compound; space group; functional; energy above the convex hull [meV atom⁻¹]; atomisation energy per atom [eV per atom]; DOS at the Fermi level [per eV per atom]; unenhanced Sommerfeld coefficient γ [mJ/(mol K²)]; calculated density [g/cm³]
monoclinic Mg3Mn4S8; No. 12; r²SCAN; 34; 4.02; 0.17; 6.1; 3.37